Calculated properties

| formula | space group | system | functional | result |
|---|---|---|---|---|
| ScFeC2 | Amm2, #38 | (001) in-plane biaxial strain of +1.6%, no out-of-plane cell relaxation | PBEsol+DMFT | electronic specific heat coefficient C_el/T 14.576 mJ/(mol K²) |
| Pd3Ag2S | P4132, #213 | - | r2SCAN | molar heat capacity at constant volume at 50 K 70.2 J/(mol K); molar heat capacity at constant volume at 100 K 109.2 J/(mol K); molar heat capacity at constant volume at 200 K 133.8 J/(mol K); molar heat capacity at constant volume at 298 K 141.6 J/(mol K); molar heat capacity at constant volume at 600 K 147.6 J/(mol K); molar heat capacity at constant volume at 1000 K 148.8 J/(mol K) |